{"compound": "Mg3Ga8Al3", "space_group": "Immm", "method": "DFT-r2SCAN", "real relative permittivity (n² − k²) at 633 nm": -29, "absorptive part ε_2 of the complex permittivity for 633 nm light": 39}
{"compound": "MgVIr2", "space_group": "#123", "method": "DFT-r2SCAN", "real relative permittivity (n² − k²) at 633 nm": 3.2, "absorptive part ε_2 of the complex permittivity for 633 nm light": 24}
{"compound": "HfTi2InC", "space_group": "#123", "method": "DFT-r2SCAN", "real relative permittivity (n² − k²) at 633 nm": 17, "absorptive part ε_2 of the complex permittivity for 633 nm light": 15}
{"compound": "Ca3Au7Si2", "space_group": "P2/m", "method": "DFT-r2SCAN", "real relative permittivity (n² − k²) at 633 nm": -4.9, "absorptive part ε_2 of the complex permittivity for 633 nm light": 18}
{"compound": "V2NiRh3", "space_group": "#65", "method": "DFT-r2SCAN", "real relative permittivity (n² − k²) at 633 nm": -8.2, "absorptive part ε_2 of the complex permittivity for 633 nm light": 49}
{"compound": "SrIr2Si2", "space_group": "#129", "method": "DFT-r2SCAN", "real relative permittivity (n² − k²) at 633 nm": -5.1, "absorptive part ε_2 of the complex permittivity for 633 nm light": 13}
{"compound": "Sr2IrZn6", "space_group": "#164", "method": "DFT-r2SCAN", "real relative permittivity (n² − k²) at 633 nm": -6.5, "absorptive part ε_2 of the complex permittivity for 633 nm light": 17}
{"compound": "ordered La3GeTe0.5Se1.5", "space_group": "#12", "method": "r²SCAN+rVV10", "real relative permittivity (n² − k²) at 633 nm": 4.7, "absorptive part ε_2 of the complex permittivity for 633 nm light": 7.3}
{"compound": "LaAuGa2", "space_group": "#63", "method": "DFT-r2SCAN", "real relative permittivity (n² − k²) at 633 nm": -0.37, "absorptive part ε_2 of the complex permittivity for 633 nm light": 18}
{"compound": "chalcopyrite cadmium tin diarsenide", "method": "r²SCAN+rVV10", "real relative permittivity (n² − k²) at 633 nm": 13, "absorptive part ε_2 of the complex permittivity for 633 nm light": 14}
{"compound": "LaIrPtP2", "space_group": "#129", "method": "DFT-r2SCAN", "real relative permittivity (n² − k²) at 633 nm": 3.1, "absorptive part ε_2 of the complex permittivity for 633 nm light": 11}
{"compound": "Sc2TiRu5Si2", "space_group": "#127", "method": "DFT-r2SCAN", "real relative permittivity (n² − k²) at 633 nm": 14, "absorptive part ε_2 of the complex permittivity for 633 nm light": 21}
{"compound": "Sr3Ag2In9", "space_group": "Immm", "method": "DFT-r2SCAN", "real relative permittivity (n² − k²) at 633 nm": -6.7, "absorptive part ε_2 of the complex permittivity for 633 nm light": 26}
{"compound": "AcMgPtZn2", "space_group": "#44", "method": "DFT-r2SCAN", "real relative permittivity (n² − k²) at 633 nm": -12, "absorptive part ε_2 of the complex permittivity for 633 nm light": 10}
{"compound": "CaYMg2Au4", "space_group": "#166", "method": "DFT-r2SCAN", "real relative permittivity (n² − k²) at 633 nm": -13, "absorptive part ε_2 of the complex permittivity for 633 nm light": 6.0}
{"compound": "ordered Ni3Sn0.5Ge0.5", "space_group": "#123", "method": "DFT-r2SCAN", "real relative permittivity (n² − k²) at 633 nm": -16, "absorptive part ε_2 of the complex permittivity for 633 nm light": 23}
{"compound": "HfTiZn", "space_group": "#129", "method": "DFT-r2SCAN", "real relative permittivity (n² − k²) at 633 nm": 5.2, "absorptive part ε_2 of the complex permittivity for 633 nm light": 24}
{"compound": "Sc3RhAg2", "space_group": "#65", "method": "DFT-r2SCAN", "real relative permittivity (n² − k²) at 633 nm": -3.3, "absorptive part ε_2 of the complex permittivity for 633 nm light": 7.1}
{"compound": "LaZr2Ga2", "space_group": "#139", "method": "DFT-r2SCAN", "real relative permittivity (n² − k²) at 633 nm": 5.0, "absorptive part ε_2 of the complex permittivity for 633 nm light": 13}
{"compound": "PuNi3-type YIr3", "method": "DFT-r2SCAN", "real relative permittivity (n² − k²) at 633 nm": -9.5, "absorptive part ε_2 of the complex permittivity for 633 nm light": 30}
{"compound": "TiTaW4", "space_group": "#65", "method": "DFT-r2SCAN", "real relative permittivity (n² − k²) at 633 nm": 0.02, "absorptive part ε_2 of the complex permittivity for 633 nm light": 25}
{"compound": "Zr2ZnSb3", "space_group": "#115", "method": "DFT-r2SCAN", "real relative permittivity (n² − k²) at 633 nm": 6.0, "absorptive part ε_2 of the complex permittivity for 633 nm light": 14}
{"compound": "ZrCuGa5", "space_group": "#123", "method": "DFT-r2SCAN", "real relative permittivity (n² − k²) at 633 nm": -8.7, "absorptive part ε_2 of the complex permittivity for 633 nm light": 28}
{"compound": "In3Se4", "space_group": "R-3m", "method": "r²SCAN+rVV10", "real relative permittivity (n² − k²) at 633 nm": 6.0, "absorptive part ε_2 of the complex permittivity for 633 nm light": 2.9}
{"compound": "Y3Au7Ge4", "space_group": "C2/m", "method": "DFT-r2SCAN", "real relative permittivity (n² − k²) at 633 nm": 0.16, "absorptive part ε_2 of the complex permittivity for 633 nm light": 23}
{"compound": "Sr2NiRh3As4", "space_group": "#115", "method": "DFT-r2SCAN", "real relative permittivity (n² − k²) at 633 nm": -3.7, "absorptive part ε_2 of the complex permittivity for 633 nm light": 9.6}
{"compound": "La2Pd4Ga3Sn", "space_group": "#115", "method": "DFT-r2SCAN", "real relative permittivity (n² − k²) at 633 nm": -12, "absorptive part ε_2 of the complex permittivity for 633 nm light": 14}
{"compound": "TaV6W5", "space_group": "#71", "method": "DFT-r2SCAN", "real relative permittivity (n² − k²) at 633 nm": 3.2, "absorptive part ε_2 of the complex permittivity for 633 nm light": 24}
{"compound": "YZrZn", "space_group": "#63", "method": "DFT-r2SCAN", "real relative permittivity (n² − k²) at 633 nm": 2.9, "absorptive part ε_2 of the complex permittivity for 633 nm light": 19}
{"compound": "Ta2PdTe5", "space_group": "#63", "method": "r²SCAN+rVV10", "real relative permittivity (n² − k²) at 633 nm": 9.5, "absorptive part ε_2 of the complex permittivity for 633 nm light": 11}
{"compound": "Cu5Au", "space_group": "Amm2", "method": "DFT-r2SCAN", "real relative permittivity (n² − k²) at 633 nm": -12, "absorptive part ε_2 of the complex permittivity for 633 nm light": 14}
{"compound": "CaNi5Ga7", "space_group": "#44", "method": "DFT-r2SCAN", "real relative permittivity (n² − k²) at 633 nm": -4.5, "absorptive part ε_2 of the complex permittivity for 633 nm light": 15}